First-principles data

r²SCAN+SOC gives LaYZn2As2O2 (P4mm) (remark: The undoped crystal's own electrons and holes change the coefficient by 10 μV/K or more up to 10¹⁸ per cm³ at 900 K, and the second set's often at heavier doping and lower temperature too. Those values hang on the gap, and on giving electrons and holes the same relaxation time. r2SCAN usually makes a gap too narrow. HSE06 gives these bands a gap of 1.49 eV) a Sa (undoped, 600 K) of -267 μV K⁻¹, a Sa (undoped, 900 K) of -148 μV K⁻¹, an undoped thermopower at 600 K with ∇T along c of -212 μV K⁻¹ and an undoped thermopower at 900 K with ∇T along c of -233 μV K⁻¹.
r²SCAN+SOC gives Ga2AuAgTe4 (I-4) (remark: The undoped crystal's own electrons and holes change the coefficient by 10 μV/K or more up to 10¹⁸ per cm³ at 300 K, up to 10¹⁹ at 600 K and up to 10¹⁹ at 900 K, and the second set's often at heavier doping and lower temperature too. Those values, of which some even have their sign reversed, hang on the gap, and on giving electrons and holes the same relaxation time. r2SCAN usually makes a gap too narrow. HSE06 gives these bands a gap of 0.58 eV) a Sa (undoped, 300 K) of -219 μV K⁻¹, a Sa (undoped, 600 K) of -121 μV K⁻¹, a Sa (undoped, 900 K) of -92 μV K⁻¹, an undoped thermopower at 300 K with ∇T along c of -173 μV K⁻¹, an undoped thermopower at 600 K with ∇T along c of -116 μV K⁻¹ and an undoped thermopower at 900 K with ∇T along c of -89 μV K⁻¹.
HSE06+SOC predicts that MoW3Se8 (P-6m2) has a thermopower S (undoped, T = 600 K) of -130 μV K⁻¹ and a thermopower S (undoped, T = 900 K) of -28 μV K⁻¹.
r²SCAN+SOC gives AgYSi (P-62m) (remark: The undoped crystal's own electrons and holes change the coefficient by 10 μV/K or more up to 10²⁰ per cm³ at 300 K, up to 10²¹ at 600 K and up to 10²¹ at 900 K, and the second set's often at heavier doping and lower temperature too. Those values, of which some even have their sign reversed, hang on the overlap, and on giving electrons and holes the same relaxation time. r2SCAN can close a real gap. HSE06 gives these bands no gap) a thermopower S (undoped, T = 300 K) of -18 μV K⁻¹, a thermopower S (undoped, T = 600 K) of -15 μV K⁻¹ and a thermopower S (undoped, T = 900 K) of -5 μV K⁻¹.
HSE06+SOC gives AuAgBaSiTe4 (C2) a thermoelectric power of the undoped crystal along its lowest-resistivity direction at 300 K of 441 μV K⁻¹, a thermoelectric power of the undoped crystal along its lowest-resistivity direction at 600 K of 245 μV K⁻¹, a thermoelectric power of the undoped crystal along its lowest-resistivity direction at 900 K of 181 μV K⁻¹, a Seebeck coeff. (intrinsic, 2nd most conductive direction, 300 K) of -83 μV K⁻¹, a Seebeck coeff. (intrinsic, 2nd most conductive direction, 600 K) of -67 μV K⁻¹ and a Seebeck coeff. (intrinsic, 2nd most conductive direction, 900 K) of -53 μV K⁻¹.
HSE06+SOC gives ZrCu2Ba2S5 (C2/m) a thermopower S (undoped, T = 600 K) of -144 μV K⁻¹ and a thermopower S (undoped, T = 900 K) of -112 μV K⁻¹.
r²SCAN+SOC gives Sn2BaS3 (P21/m) a thermoelectric power of the undoped crystal along its lowest-resistivity direction at 900 K of -646 μV K⁻¹, a Seebeck coeff. (intrinsic, 2nd most conductive direction, 900 K) of 719 μV K⁻¹ and an undoped Seebeck coefficient along the third-best conducting direction at 900 K of 757 μV K⁻¹.
r²SCAN+SOC predicts that FeAsP (P21/c) (remark: The undoped crystal's own electrons and holes change the coefficient by 10 μV/K or more up to 10¹⁹ per cm³ at 600 K and up to 10²⁰ at 900 K, and the second set's often at heavier doping and lower temperature too. Those values, of which some even have their sign reversed, hang on the gap, and on giving electrons and holes the same relaxation time. r2SCAN usually makes a gap too narrow) has an undoped Seebeck coefficient along the third-best conducting direction at 300 K of 251 μV K⁻¹, an undoped Seebeck coefficient along the third-best conducting direction at 600 K of 152 μV K⁻¹ and an undoped Seebeck coefficient along the third-best conducting direction at 900 K of 96 μV K⁻¹.